Computed values

formula & method & remark & Schottky barrier height for electrons [eV] & Schottky barrier height for holes [eV] \\
\hline
InP (110) contacted by Y & r2SCAN with HSE06 band edges & this method failed a lab check: a barrier's change between two contacts on one III–V crystal; this method failed a lab check: a barrier's change between two nitrides or other such compounds on Si or Ge & -0.18 & 1.52 \\